First-principles data

r2SCAN+rVV10 run on Cs2PtSb2 (Cmcm) finished: elastic constant C11 = 25.8 GPa, elastic constant C12 = 14.3 GPa, elastic constant C13 = 5.7 GPa, elastic constant C22 = 31.7 GPa, elastic constant C23 = 19.9 GPa, elastic constant C33 = 37.7 GPa
r2SCAN+rVV10 run on La6GeTe5 (C2/m) finished: elastic constant C44 = 49.8 GPa, elastic constant C55 = 50.2 GPa, elastic constant C66 = 33.4 GPa, elastic constant C15 = -23.3 GPa, elastic constant C25 = 23.1 GPa, elastic constant C35 = 0.1 GPa
r2SCAN+rVV10 run on AgCuHgSnTe4 (I-4) finished: elastic constant C16 = -0.5 GPa
r2SCAN+U run on MgFeF5 (P21/c) finished: elastic constant C46 = 7.1 GPa
r2SCAN+rVV10 run on Ga4GeSb2Te (I-42m) finished: elastic constant C11 = 86.9 GPa, elastic constant C12 = 39.8 GPa, elastic constant C13 = 39.3 GPa, elastic constant C33 = 88.2 GPa, elastic constant C44 = 43.1 GPa, elastic constant C66 = 43.2 GPa
r²SCAN run on Mg2Rh3Ir3B4 (Pm) finished: elastic constant C46 = -2.6 GPa
r²SCAN run on La3Pt4As2 (C2/m) finished: elastic constant C46 = -1.8 GPa
r2SCAN+rVV10 run on CsGdZnTe3 (Cmcm) finished: elastic constant C44 = 6.7 GPa, elastic constant C55 = 17.5 GPa, elastic constant C66 = 15.6 GPa
r²SCAN run on Y3Mg3CuAu2 (P-62m) finished: elastic constant C11 = 101 GPa, elastic constant C12 = 49.9 GPa, elastic constant C13 = 64.8 GPa, elastic constant C33 = 91.9 GPa, elastic constant C44 = 41.9 GPa
r2SCAN+rVV10 run on K2ZnSiTe4 (I-42m) finished: elastic constant C11 = 38.1 GPa, elastic constant C12 = 15.7 GPa, elastic constant C13 = 10.7 GPa, elastic constant C33 = 64.8 GPa, elastic constant C44 = 14.0 GPa, elastic constant C66 = 14.1 GPa
r²SCAN run on Y3FeZn (C2/m) finished: elastic constant C44 = 21.1 GPa, elastic constant C55 = 16.4 GPa, elastic constant C66 = 21.0 GPa, elastic constant C15 = -9.7 GPa, elastic constant C25 = 1.4 GPa, elastic constant C35 = 0.0 GPa
r2SCAN+U run on CaNi2(AsO4)2 (R-3) finished: elastic constant C11 = 192 GPa, elastic constant C12 = 92.5 GPa, elastic constant C13 = 50.1 GPa, elastic constant C33 = 84.8 GPa, elastic constant C44 = 39.5 GPa, elastic constant C14 = -2.9 GPa
r²SCAN run on Ti4Co2In5 (P2/m) finished: elastic constant C44 = 69.9 GPa, elastic constant C55 = 54.7 GPa, elastic constant C66 = 70.6 GPa, elastic constant C15 = -14.7 GPa, elastic constant C25 = 8.2 GPa, elastic constant C35 = 6.9 GPa
r2SCAN+rVV10 run on Ba6Bi3O (Cmc21) finished: elastic constant C44 = 6.7 GPa, elastic constant C55 = 7.3 GPa, elastic constant C66 = 3.4 GPa
r²SCAN run on lithium hexafluorogallate (Pna2_1) finished: elastic constant C44 = 40.4 GPa, elastic constant C55 = 28.6 GPa, elastic constant C66 = 33.0 GPa
r²SCAN run on SrLa2HfO6 (R3) finished: elastic constant C15 = 10.0 GPa
r²SCAN run on YScRh (Pnma) finished: elastic constant C11 = 117 GPa, elastic constant C12 = 69.4 GPa, elastic constant C13 = 59.2 GPa, elastic constant C22 = 111 GPa, elastic constant C23 = 73.5 GPa, elastic constant C33 = 103 GPa
r2SCAN+rVV10 run on C10H12CdO8 (C2/c) finished: elastic constant C46 = 3.8 GPa
r²SCAN run on LaRhC2 (P4_1) finished: elastic constant C16 = -0.8 GPa
r²SCAN run on Y4CoZn (C2/c) finished: elastic constant C46 = 1.6 GPa
r²SCAN run on Fr2NaScF6 (Fm-3m) finished: elastic constant C11 = 53.3 GPa, elastic constant C12 = 31.8 GPa, elastic constant C44 = 24.5 GPa
r2SCAN+rVV10 run on SnS2O6F2 (P21/c) finished: elastic constant C44 = 13.2 GPa, elastic constant C55 = 11.9 GPa, elastic constant C66 = 12.8 GPa, elastic constant C15 = -2.1 GPa, elastic constant C25 = 3.1 GPa, elastic constant C35 = -12.5 GPa
r²SCAN run on Sc6TeSe5 (C2/m) finished: elastic constant C11 = 133 GPa, elastic constant C12 = 49.6 GPa, elastic constant C13 = 61.7 GPa, elastic constant C22 = 135 GPa, elastic constant C23 = 61.4 GPa, elastic constant C33 = 117 GPa
r²SCAN run on HfRuGa5 (P4/mmm) finished: elastic constant C11 = 205 GPa, elastic constant C12 = 49.3 GPa, elastic constant C13 = 101 GPa, elastic constant C33 = 199 GPa, elastic constant C44 = 57.2 GPa, elastic constant C66 = 29.3 GPa
r2SCAN+rVV10 run on Y6CTe3Se2 (C2/m) finished: elastic constant C11 = 137 GPa, elastic constant C12 = 38.9 GPa, elastic constant C13 = 53.9 GPa, elastic constant C22 = 136 GPa, elastic constant C23 = 52.6 GPa, elastic constant C33 = 128 GPa
r²SCAN run on Pd7Pt3 (C2/m) finished: elastic constant C46 = 0.6 GPa
r²SCAN run on TmSnGe (Cmcm) finished: elastic constant C11 = 141 GPa, elastic constant C12 = 49.0 GPa, elastic constant C13 = 66.2 GPa, elastic constant C22 = 92.3 GPa, elastic constant C23 = 42.0 GPa, elastic constant C33 = 144 GPa
r²SCAN run on Cr2Ni3Rh3 (Pmmm) finished: elastic constant C11 = 318 GPa, elastic constant C12 = 148 GPa, elastic constant C13 = 144 GPa, elastic constant C22 = 318 GPa, elastic constant C23 = 151 GPa, elastic constant C33 = 300 GPa
r²SCAN run on CaY2CuAu2In3 (Amm2) finished: elastic constant C44 = 43.4 GPa, elastic constant C55 = 58.6 GPa, elastic constant C66 = 55.5 GPa
r²SCAN run on Mg8Ga2Al (Immm) finished: elastic constant C11 = 92.6 GPa, elastic constant C12 = 40.1 GPa, elastic constant C13 = 15.2 GPa, elastic constant C22 = 56.6 GPa, elastic constant C23 = 39.7 GPa, elastic constant C33 = 87.5 GPa
r²SCAN run on Y2WCrC3 (Cm) finished: elastic constant C11 = 294 GPa, elastic constant C12 = 101 GPa, elastic constant C13 = 108 GPa, elastic constant C22 = 208 GPa, elastic constant C23 = 88.6 GPa, elastic constant C33 = 285 GPa
r2SCAN+rVV10 run on Ca6Se5S (C2/m) finished: elastic constant C46 = 10.5 GPa